Simulation summary

crystal & symmetry & theory & remark & result \\
\hline
Fe2CoNi & P4/mmm & DFT (PBE) & - & unit cell volume 45.88 Å³; number of formula units Z 1 \\
B$_2$O$_3$ & I$\bar{4}$3d, cubic & r2SCAN meta-GGA & - & unit cell volume (160 atoms) 3037 Å³; volume per atom 18.98 Å³ \\
HfZr & P-6m2 & DFT (PBEsol) & - & unit cell volume (2 atoms) 44.00 Å³ \\
RuSe2 & Pa-3 & r²SCAN+D3(BJ)-ATM & - & unit cell volume 210.8 Å³; number of atoms in the cell 12 \\
Nd$_2$Tl & P6$_3$/mmc, hexagonal & DFT (PBE) & - & unit cell volume (6 atoms) 188.5 Å³; volume per atom 31.41 Å³ \\
U$_2$SbN$_2$ & P$\bar{3}$m1, trigonal & DFT-LDA & doubtful & unit cell volume (5 atoms) 87.60 Å³ \\
Hg4S3Se & Pmn21 & SOGGA & - & unit cell volume 416.1 Å³; number of formula units Z 2 \\
HgPtSe$_2$ & C2/m, monoclinic & r²SCAN+rVV10 & - & unit cell volume (8 atoms) 189.8 Å³ \\
Sc$_4$Pd$_3$In & R$\bar{3}$m, rhombohedral & PET-OMat-S (machine-learned potential) & - & unit cell volume (hexagonal axes) 464.0 Å³; number of formula units Z 3; volume per atom 19.33 Å³ \\
K$_5$LiIn$_2$NHS$_5$ & P$\bar{1}$, triclinic & r²SCAN+rVV10 & - & unit cell volume (Z = 2) 746.4 Å³ \\
MgYAlSi$_2$ & P3m1, trigonal & r2SCAN meta-GGA & - & unit cell volume (Z = 1) 106.5 Å³ \\
AgCuS$_4$ & P2$_1$/c, monoclinic & DFT (PBE) & - & unit cell volume (Z = 2) 219.0 Å³ \\
Na$_3$Ba$_2$CaSb$_2$Bi & Amm2, orthorhombic & r2SCAN meta-GGA & - & unit cell volume 605.2 Å³; number of atoms in the cell 18 \\
Cd$_2$Ta$_2$O$_7$ & Fd$\bar{3}$m, cubic & DFT (PBEsol) & - & unit cell volume (88 atoms) 1117 Å³; volume per atom 12.69 Å³ \\
Mg$_2$SnGeO$_6$ & R3, rhombohedral & MACE-MPA-0 (machine-learned potential) & - & unit cell volume (hexagonal axes) 324.4 Å³; number of formula units Z 3 \\
Au5Ge3F & P1 & r2SCAN meta-GGA & - & unit cell volume (Z = 8) 1392 Å³ \\
Ba$_2$BiAsO$_2$Te$_3$ & Cm, monoclinic & MACE-MPA-0 (machine-learned potential) & - & unit cell volume (18 atoms) 548.4 Å³; volume per atom 30.47 Å³ \\
MgMn2C & R3m & r²SCAN+rVV10 & - & unit cell volume (hexagonal axes) 149.2 Å³; number of atoms in the cell 12; volume per atom 12.44 Å³ \\
V$_2$MoGe$_6$ & C222, orthorhombic & PET-OMAD-S (machine-learned potential) & - & unit cell volume (Z = 2) 259.5 Å³ \\
Rh$_4$NiPtAl$_6$ & I4/mmm, tetragonal & HSE06 hybrid DFT & - & unit cell volume 314.8 Å³; number of formula units Z 2; volume per atom 13.12 Å³ \\
Co$_2$Ni$_2$Cu & P$\bar{3}$m1, trigonal & DFT (PBEsol) & - & unit cell volume 52.73 Å³; number of atoms in the cell 5 \\
ordered Ga$_{0.8}$Al$_{0.2}$Sb & I$\bar{4}$, tetragonal & HSE06 hybrid DFT & - & unit cell volume (20 atoms) 580.3 Å³ \\
Sn$_4$HfS$_4$Se$_6$ & P3m1, trigonal & r²SCAN+D3(BJ) & - & unit cell volume (Z = 1) 371.3 Å³; volume per atom 24.76 Å³ \\
PtAgIr$_6$ & P4/mmm, tetragonal & HSE06 hybrid DFT & - & unit cell volume 115.6 Å³; number of formula units Z 1; volume per atom 14.45 Å³ \\